At the r2SCAN shifted to the HSE06 gap level, MgIn2O4 [Imma] shows a direct-transition absorption onset at α = 1 × 10⁴ cm⁻¹ of 3.24 eV, a theoretical absorption onset energy minus bandgap of 0.27 eV, a direct-transition absorption onset at α = 10 × 10⁴ cm⁻¹ of 3.93 eV, a direct-transition absorption coefficient α(589 nm) of 0.00 per μm and a η_max of an ideal 0.5 μm thick solar cell (direct transitions only) of 2.4 %.
At the r2SCAN shifted to the HSE06 gap level, CsSiBO4 [Pna21, no. 33] shows a direct-transition absorption onset at α = 1 × 10⁴ cm⁻¹ of 7.85 eV, a theoretical absorption onset energy minus bandgap of 0.69 eV, a direct-transition absorption onset at α = 10 × 10⁴ cm⁻¹ of 8.76 eV, a direct-transition absorption coefficient α(589 nm) of 0.00 per μm and a η_max of an ideal 0.5 μm thick solar cell (direct transitions only) of 0.0 %.
According to r2SCAN shifted to the HSE06 gap, YVO4 [P4/nbm, no. 125] has a direct-transition absorption onset at α = 1 × 10⁴ cm⁻¹ of 4.10 eV, a theoretical absorption onset energy minus bandgap of 0.34 eV, a direct-transition absorption onset at α = 10 × 10⁴ cm⁻¹ of 4.57 eV, a direct-transition absorption coefficient α(589 nm) of 0.00 per μm and a η_max of an ideal 0.5 μm thick solar cell (direct transitions only) of 0.0 %.
According to r2SCAN+U shifted to the HSE06 gap, Sr2YFeO5 [Cmc21] has a direct-transition absorption onset at α = 1 × 10⁴ cm⁻¹ of 4.39 eV, a theoretical absorption onset energy minus bandgap of 0.13 eV, a direct-transition absorption onset at α = 10 × 10⁴ cm⁻¹ of 4.70 eV, a direct-transition absorption coefficient α(589 nm) of 0.00 per μm and a η_max of an ideal 0.5 μm thick solar cell (direct transitions only) of 0.0 %.
According to r2SCAN+rVV10 shifted to the HSE06 gap, BaGa2GeSe6 [P1, no. 1] has a direct-transition absorption onset at α = 1 × 10⁴ cm⁻¹ of 2.94 eV, a theoretical absorption onset energy minus bandgap of 0.16 eV, a direct-transition absorption onset at α = 10 × 10⁴ cm⁻¹ of 3.11 eV, a direct-transition absorption coefficient α(589 nm) of 0.00 per μm and a η_max of an ideal 0.5 μm thick solar cell (direct transitions only) of 5.1 %.
According to r2SCAN+rVV10 shifted to the HSE06 gap, C14H10BrF3O4 [P-1] has a direct-transition absorption onset at α = 1 × 10⁴ cm⁻¹ of 3.68 eV, a theoretical absorption onset energy minus bandgap of 0.12 eV, a direct-transition absorption onset at α = 10 × 10⁴ cm⁻¹ of 3.71 eV, a direct-transition absorption coefficient α(589 nm) of 0.00 per μm and a η_max of an ideal 0.5 μm thick solar cell (direct transitions only) of 0.7 %.
According to r2SCAN shifted to the HSE06 gap, CsSiF5 [Imm2, no. 44] has a direct-transition absorption onset at α = 1 × 10⁴ cm⁻¹ of 9.64 eV, a theoretical absorption onset energy minus bandgap of 0.81 eV, a direct-transition absorption onset at α = 10 × 10⁴ cm⁻¹ of 10.88 eV, a direct-transition absorption coefficient α(589 nm) of 0.00 per μm and a η_max of an ideal 0.5 μm thick solar cell (direct transitions only) of 0.0 %.
At the r2SCAN+rVV10 shifted to the HSE06 gap level, γ-AlO(OH) [Cmc21, no. 36] shows a direct-transition absorption onset at α = 1 × 10⁴ cm⁻¹ of 7.47 eV, a theoretical absorption onset energy minus bandgap of 0.14 eV, a direct-transition absorption onset at α = 10 × 10⁴ cm⁻¹ of 8.72 eV, a direct-transition absorption coefficient α(589 nm) of 0.00 per μm and a η_max of an ideal 0.5 μm thick solar cell (direct transitions only) of 0.0 %.
According to r2SCAN+rVV10 shifted to the HSE06 gap, RbNaLa2Br8 [P2/m, no. 10] has a direct-transition absorption onset at α = 1 × 10⁴ cm⁻¹ of 4.85 eV, a theoretical absorption onset energy minus bandgap of 0.09 eV, a direct-transition absorption onset at α = 10 × 10⁴ cm⁻¹ of 5.09 eV, a direct-transition absorption coefficient α(589 nm) of 0.00 per μm and a η_max of an ideal 0.5 μm thick solar cell (direct transitions only) of 0.0 %.
According to r2SCAN shifted to the HSE06 gap, Na3CeHo2S6 [C2/m, no. 12] (remark: 4f levels left out) has a direct-transition absorption onset at α = 1 × 10⁴ cm⁻¹ of 3.06 eV, a theoretical absorption onset energy minus bandgap of 0.12 eV, a direct-transition absorption onset at α = 10 × 10⁴ cm⁻¹ of 5.53 eV, a direct-transition absorption coefficient α(589 nm) of 0.00 per μm and a η_max of an ideal 0.5 μm thick solar cell (direct transitions only) of 2.9 %.
According to r2SCAN shifted to the HSE06 gap, KLiMoO4 [Cc, no. 9] has a direct-transition absorption onset at α = 1 × 10⁴ cm⁻¹ of 6.15 eV, a theoretical absorption onset energy minus bandgap of 0.00 eV, a direct-transition absorption onset at α = 10 × 10⁴ cm⁻¹ of 6.20 eV, a direct-transition absorption coefficient α(589 nm) of 0.00 per μm and a η_max of an ideal 0.5 μm thick solar cell (direct transitions only) of 0.0 %.
At the r2SCAN shifted to the HSE06 gap with spin–orbit coupling level, rhombohedral Cs4PbBr6 shows a direct-transition absorption onset at α = 1 × 10⁴ cm⁻¹ of 3.95 eV, a theoretical absorption onset energy minus bandgap of 0.01 eV, a direct-transition absorption onset at α = 10 × 10⁴ cm⁻¹ of 3.96 eV, a direct-transition absorption coefficient α(589 nm) of 0.00 per μm and a η_max of an ideal 0.5 μm thick solar cell (direct transitions only) of 0.0 %.